Calculations on YNi2Ge (No. 194) with r2SCAN yield a cell volume V (8 atoms) of 129.5 Å³.
With PBE, we obtain for MgZnAl4S8 (F-43m) a cell volume V of 1052 Å³ and a number of formula units Z of 4.
Calculations on V3TaS2Se4Te2 (No. 156) with r²SCAN+D3(BJ) yield a cell volume V of 512.6 Å³ and a number of atoms in the cell of 24.
Calculations on CaZnC2O6 (No. 148) with PET-OMAD-S (machine-learned potential) yield a cell volume V (hexagonal axes, Z = 3) of 319.7 Å³.
Calculations on PtIrGeSi (No. 6) with PET-OMat-S (machine-learned potential) yield a cell volume V (Z = 2) of 124.9 Å³ and a volume per atom of 15.62 Å³.
With r2SCAN, we obtain for beta-dicalcium silicate (No. 14) a cell volume V of 343.0 Å³ and a number of formula units Z of 4.
With PBEsol, we obtain for BiAlO3 (No. 54) a cell volume V of 264.8 Å³, a number of formula units Z of 4 and a volume per atom of 13.24 Å³.
Calculations on HfMo2SiC4 (No. 156) with r2SCAN yield a cell volume V (Z = 1) of 103.3 Å³.
With SevenNet-l3i5 (machine-learned potential), we obtain for MnGaGe (No. 129) a cell volume V of 91.72 Å³ and a number of formula units Z of 2.
Calculations on Na4Ga3Ge3O12Br (No. 218) with r2SCAN yield a cell volume V of 772.8 Å³ and a number of atoms in the cell of 46.
With r²SCAN+rVV10, we obtain for TiMoS2Te2 (P-6m2) a cell volume V (6 atoms) of 133.8 Å³.
Calculations on Fe2CoGa (F-43m) with vdW-DF-cx yield a cell volume V of 180.6 Å³, a number of atoms in the cell of 16 and a volume per atom of 11.29 Å³.
With MACE-MPA-0 (machine-learned potential), we obtain for FePtNi6 (Fm-3m) a cell volume V (Z = 4) of 376.7 Å³ and a volume per atom of 11.77 Å³.
Calculations on CaRhGa3 (No. 107) with r2SCAN yield a cell volume V (10 atoms) of 190.4 Å³.
With r²SCAN+rVV10, we obtain for thallium pentasulfide (No. 19) a cell volume V of 719.3 Å³, a number of atoms in the cell of 28 and a volume per atom of 25.69 Å³.
With PET-OMAD-S (machine-learned potential), we obtain for Ca4Pd2Au (No. 166) a cell volume V (hexagonal axes) of 514.2 Å³ and a number of atoms in the cell of 21.
With PBE, we obtain for KBe2BO3Cl2 (No. 155) a cell volume V (hexagonal axes, 27 atoms) of 454.5 Å³.
Calculations on Hf4BN3 (No. 221) with SevenNet-0 (machine-learned potential) yield a cell volume V (Z = 1) of 97.90 Å³.
Calculations on As4S5 (P21/m) with r²SCAN+rVV10 yield a cell volume V (Z = 2) of 454.5 Å³.
With revPBE+D3, we obtain for titanium trisulfide (No. 11) a cell volume V of 136.6 Å³ and a number of formula units Z of 2.
Calculations on titanium(III) oxychloride (No. 59) with r²SCAN+rVV10 yield a cell volume V (Z = 2) of 101.2 Å³ and a volume per atom of 16.86 Å³.
Calculations on BaMnPtO6 (P312) with r2SCAN yield a cell volume V of 129.6 Å³ and a number of formula units Z of 1.
Calculations on PbZn2O3 (Immm) with HSE06 yield a cell volume V (12 atoms) of 151.6 Å³ and a volume per atom of 12.63 Å³.
Calculations on MnFe3PdNi5 (No. 25) with r2SCAN (remark: doubtful: it relaxed to a cell whose proportions differ from the given one's by over 8%) yield a cell volume V (Z = 1) of 118.4 Å³ and a volume per atom of 11.84 Å³.
Calculations on BiSb (Fm-3m) with PBEsol yield a cell volume V (Z = 4) of 248.2 Å³.
Calculations on CsSnAlF6 (No. 1) with AM05 yield a cell volume V of 161.3 Å³ and a number of atoms in the cell of 9.
Calculations on Mg14TiCu (No. 187) with r2SCAN yield a cell volume V (Z = 1) of 338.4 Å³.
Calculations on Ti2MoCr3 (No. 123) with MACE-MPA-0 (machine-learned potential) yield a cell volume V of 84.57 Å³ and a number of atoms in the cell of 6.
With EAM (force field), we obtain for CuPt (P4/mmm) a cell volume V of 25.58 Å³ and a number of atoms in the cell of 2.
Calculations on Nb7Mo (P4/mmm) with MS-B86bl yield a cell volume V of 139.9 Å³, a number of atoms in the cell of 8 and a volume per atom of 17.48 Å³.
Calculations on GaAlBN3 (P3m1) with LDA yield a cell volume V (6 atoms) of 54.40 Å³ and a volume per atom of 9.066 Å³.
With PET-MAD-S 1.6 (machine-learned potential), we obtain for Sr2ZrTiN4 (P4mm) a cell volume V (8 atoms) of 126.4 Å³.